Calculated properties

Within r²SCAN, triclinic Al6InYO12 (P1) is found to have a unit-cell volume (Z = 1) of 215.5 Å³.

Within GGA-PBEsol, tetragonal U3Si is found to have a unit-cell volume (Z = 4) of 294.1 Å³.

TeBr2 (P21/c) was studied in r²SCAN+rVV10, where its unit-cell volume (Z = 2) equals 194.9 Å³.

Within mBEEF, hexagonal TaS (P63/mmc) is found to have a unit-cell volume (4 atoms) of 59.57 Å³.